Calculated properties

- orthorhombic lead monotelluride (space group Cmcm): GFN1-xTB (tight binding) unit cell volume (8 atoms) 241.3 Å³
- rhombohedral Nb1 Ni2 O6 Sc1 (space group R3): r²SCAN+U unit cell volume (hexagonal axes) 326.1 Å³, number of formula units Z 3
- monoclinic WO3 (space group P21/c): DFT-r2SCAN unit cell volume 431.4 Å³, number of formula units Z 8, volume per atom 13.48 Å³
- orthorhombic Al4 C1 O2 S2 (space group Cmc21): DFT-HSE06 unit cell volume 587.5 Å³, number of formula units Z 4, volume per atom 16.32 Å³
- monoclinic As1 Ge4 Sb3 Sr2 (space group Cm): MACE-MPA-0 (machine-learned potential) unit cell volume 564.9 Å³, number of formula units Z 2
- monoclinic Fe1 Pb3 Pd1 Sn1 (space group C2): DFT-PBEsol unit cell volume (Z = 2) 259.3 Å³, volume per atom 21.61 Å³
- cubic Mo5 Ta7 W4 (space group P-43m): DFT-PBEsol unit cell volume 260.8 Å³, number of atoms in the cell 16
- orthorhombic Al2 Ca1 Hf1 O6 (space group Imm2): PET-OMat-S (machine-learned potential) unit cell volume 203.8 Å³, number of atoms in the cell 20
- cubic Cu2 Mg6 Ni3 Zn2 (space group I-43m): DFT-PBE unit cell volume (52 atoms) 796.1 Å³, volume per atom 15.31 Å³
- cubic Au1 Pb1 Sb1 (space group F-43m): DFT-PBEsol unit cell volume (Z = 4) 319.1 Å³
- orthorhombic Au2 Cu1 Ni1 Sn2 (space group Immm): DFT-PBEsol unit cell volume 207.4 Å³, number of formula units Z 2
- rhombohedral O1 Se3 Sr4 (space group R-3m): DFT-r2SCAN unit cell volume (hexagonal axes) 647.2 Å³, number of atoms in the cell 24
- orthorhombic Al2 Bi1 In2 P3 (space group Amm2): DFT-r2SCAN unit cell volume 410.3 Å³, number of formula units Z 2
- tetragonal ordered Mg0.5Zn0.5Te (space group P-4m2): PET-OMat-S+D3(BJ) (machine-learned potential) unit cell volume (4 atoms) 122.4 Å³, volume per atom 30.61 Å³
- monoclinic Ce2 Rb2 S6 Ti1 (space group C2/m): r²SCAN+rVV10 unit cell volume (Z = 2) 634.0 Å³
- AgI (space group Fm-3m): r²SCAN+rVV10 unit cell volume (8 atoms) 223.6 Å³
- TiGe2 (space group I4/mmm): DFT-HSE06 unit cell volume 95.20 Å³, number of atoms in the cell 6, volume per atom 15.87 Å³
- tetragonal lead monosulfide (space group I4/mmm): rev-vdW-DF2 unit cell volume 106.0 Å³, number of formula units Z 2
- orthorhombic Hg3 Pb1 S2 Se2 (space group Fmm2): DFT-HSE06 unit cell volume 958.0 Å³, number of atoms in the cell 32
- hexagonal O3 Re1 Sr1 (space group P63mc): vdW-DF-C09 unit cell volume 139.1 Å³, number of atoms in the cell 10
- tetragonal Ga1 Y3 Zn2 (space group P4/mmm): PET-OMAD-S (machine-learned potential) unit cell volume 131.0 Å³, number of formula units Z 1, volume per atom 21.84 Å³
- orthorhombic Cd1 H5 K1 Na2 (space group Immm): r²SCAN+D4 unit cell volume 260.6 Å³, number of atoms in the cell 18, volume per atom 14.48 Å³
- triclinic Br1 Cl1 I4 (space group P1): PBEsol+D3(BJ) unit cell volume (Z = 2) 417.5 Å³
- orthorhombic Al2 Ba1 Cu5 (space group Immm): DFT-r2SCAN unit cell volume 278.9 Å³, number of formula units Z 2
- antiperovskite Mn3AgN (space group Pm-3m): SevenNet-l3i5 (machine-learned potential) unit cell volume 64.11 Å³, number of formula units Z 1, volume per atom 12.82 Å³
- trigonal Mo2 S1 Se1 Te2 (space group P3m1): rev-vdW-DF2 unit cell volume 133.1 Å³, number of formula units Z 1
- trigonal Al1 As1 S1 Si1 (space group P3m1): HSE06+D3(BJ) unit cell volume (Z = 1) 85.46 Å³
- orthorhombic Ga1 Ru1 Sc1 (space group Imma): HISS unit cell volume (12 atoms) 194.3 Å³, volume per atom 16.19 Å³
- triclinic barium metagermanate (space group P-1): DFT-r2SCAN unit cell volume (30 atoms) 517.8 Å³
- rhombohedral Fe1 Mg1 Mn1 O6 Os1 (space group R3): DFT-r2SCAN unit cell volume (hexagonal axes) 314.7 Å³, number of atoms in the cell 30, volume per atom 10.49 Å³
- monoclinic ordered K1.5Rb0.5AgSb (space group Pm): DFT-r2SCAN unit cell volume (8 atoms) 281.7 Å³
- monoclinic Al8 Rh1 Ru3 (space group C2/m): DFT-PBEsol unit cell volume 331.5 Å³, number of atoms in the cell 24